Computed values

r2SCAN gives Li4Ti3S8 (space group R-3m) a net magnetic moment of 0.00 μB/formula unit. AM05+SOC predicts that Pt3Ni4Cu (space group I4/mmm) (remark: another spin order may be lower) has a total magnetic moment of 2.55 μB per formula unit. r2SCAN predicts that Lu2CuS4 (space group Fd-3m) has a net magnetic moment of 0.00 μB/formula unit. r2SCAN+rVV10 predicts that Mg2ZnO3 (space group Immm) has a net magnetic moment of 0.00 μB per formula unit. PBEsol predicts that ErHf2Ga4 (space group I4/mmm) (remark: another spin order may be lower) has a net moment per formula unit of 2.60 μB. r2SCAN gives YMnRu (space group Imma) a magnetic moment per formula unit of 0.00 μB. HSE06 gives NaBaPdAlS4 (space group I-4) a magnetic moment of 0.00 μB/formula unit. r2SCAN predicts that Pb2GaF7 (space group Fm-3m) has a total magnetic moment per formula unit of 0.00 μB. HSE06 gives Cu2ZnIn2S5 (space group Cm) a total spin moment of 0.00 μB per formula unit. r2SCANh predicts that MgHg2Se3 (space group Imm2) has a magnetic moment per formula unit of 0.00 μB. r2SCAN gives BaCa2(O2)3 (space group P-1) a magnetic moment per formula unit of 0.00 μB. v2-sregTM gives Co5Cu2 (space group C2/m) (remark: another spin order may be lower) a total spin moment per formula unit of 8.34 μB. r2SCAN gives SrCa3Cl8 (space group Pm-3m) a magnetic moment of 0.00 μB/formula unit. PBEsol gives Y2MnAl4Ge2 (space group I4/mmm) (remark: another spin order may be lower) a total magnetic moment per formula unit of 1.03 μB. r2SCAN+U predicts that CuNi4O5 (space group I4/m) has a total moment μ_tot of 9.0 μB per formula unit. r2SCAN+rVV10 predicts that Sr3Ga3N5 (space group P-1) has a net moment per formula unit of 0.00 μB. r2SCAN gives HfTa3N4 (space group P-6m2) (remark: the magnetic order is undecided) a total magnetic moment per formula unit of 0.27 μB. HSE06 gives NaInTe2 (space group I4/mcm) a total magnetic moment of 0.00 μB/formula unit. PBEsol gives CoNi3 (space group Cmmm) a magnetic moment of 3.53 μB/formula unit. r2SCAN+rVV10 predicts that TcGa2Sn (space group Cmce) has a total magnetic moment of 0.00 μB/formula unit. r2SCAN+U predicts that SrMn4F12 (space group Im-3m) has a magnetic moment per formula unit of 18.00 μB. r2SCAN gives SrPd (space group Cmcm) a net magnetic moment of 0.00 μB/formula unit. r2SCAN gives Nd2SbO2 (space group I4/mmm) (remark: 4f moments left out) a magnetic moment per formula unit of 0.00 μB. PBEsol predicts that TiV5Ga2 (space group P-4m2) has a magnetic moment of 0.00 μB per formula unit. r2SCAN predicts that CaAs2O6 (space group P4_2/mnm) has a net moment m per formula unit of 0.00 μ_B. PBEsol predicts that Co2AuIn (space group P4/mmm) (remark: another spin order may be lower) has a total spin moment of 2.01 μB per formula unit. r2SCAN+rVV10 predicts that L21 Ru2FeSi has a magnetic moment of 4.1 μB per formula unit. MS2 gives hexagonal Mn5Si3 (space group P63/mcm) a magnetic moment of 13.17 μB/formula unit. r2SCAN+rVV10 predicts that W3Se2S4 (space group P-62m) has a magnetic moment of 0.00 μB per formula unit. HSE06+D3 predicts that NaPd2O3 (space group R-3m) has a magnetic moment of 0.00 μB/formula unit. r2SCAN+rVV10 predicts that K3SbSe3S (space group R3c) has a net moment m per formula unit of 0.00 μ_B. r2SCAN predicts that KAcF4 (space group Pmn2_1) has a net magnetic moment of 0.00 μB/formula unit.